Simulation summary

Crystal & Space group & Case & Functional & Relative energy vs. the P1 ordering with 67% heteroatomic pairs [meV atom⁻¹] \\
\hline
GaInAg$_{2}$SeTe$_{3}$ & Cm & ordered, space group Cm, 50% unlike pairs & r²SCAN & 29.41 \\